Calculated properties

r2SCAN+U gives the barium copper oxide BaCu2O2 in I41/amd a shear modulus of 23 GPa and a Young's modulus of 63 GPa. r²SCAN gives intermetallic TbPtAl in Pnma a shear modulus of 38.7 GPa, a Young's modulus of 105 GPa, a Poisson ratio of 0.36, a density of 10.7 g/cm³, a hydrostatic bulk modulus of 122 GPa and a universal anisotropy index of 0.74.